First-principles data

Pt2Ge (space group P63/mmc) was studied in r2SCAN, where its unit cell volume (Z = 2) equals 94.18 Å³.
Within optB88-vdW, MgHfCu<sub>4</sub> (space group F-43m) is found to have a unit-cell volume of 346.4 Å³ and a number of formula units Z of 4.
Within r2SCAN, Tl<sub>2</sub>Ba<sub>2</sub>CaCu<sub>2</sub>O<sub>8</sub> (TBCCO-2212) (space group I4/mmm) is found to have a unit-cell volume of 443.4 Å³, a number of atoms in the cell of 30 and a volume per atom of 14.78 Å³.
Within r2SCAN+U, Ca<sub>2</sub>NbMoO<sub>6</sub> (space group P2<sub>1</sub>/c) is found to have a conventional cell volume (20 atoms) of 244.6 Å³.
Within rVV10, SbTeBr (space group P21/m) is found to have a unit cell volume (6 atoms) of 209.1 Å³.
Within RPBE+D3, wurtzite zinc telluride (space group P6<sub>3</sub>mc) is found to have a conventional cell volume (Z = 2) of 115.2 Å³ and a volume per atom of 28.79 Å³.
Mg<sub>2</sub>Ag<sub>3</sub>Sn (space group C2/m) was studied in PBEsol, where its conventional cell volume equals 223.0 Å³ and its number of formula units Z equals 2.
Mg<sub>2</sub>Ir<sub>5</sub>BeB<sub>2</sub> (space group P4/mbm) was studied in r2SCAN, where its unit cell volume (Z = 2) equals 244.2 Å³.
Mo2Ru3Cu2Rh (space group Amm2) was studied in HSE06, where its unit cell volume equals 214.4 Å³ and its number of atoms in the cell equals 16.
Within r2SCAN+rVV10, NaCuTe (space group P4/nmm) is found to have a unit-cell volume of 132.4 Å³, a number of formula units Z of 2 and a volume per atom of 22.07 Å³.
Rh (space group Fm-3m) was studied in MACE-MPA-0 (machine-learned potential), where its unit cell volume equals 56.59 Å³ and its number of atoms in the cell equals 4.
Within r2SCAN, La3YSb4 (space group Cmmm) is found to have a unit cell volume of 543.2 Å³ and a number of atoms in the cell of 16.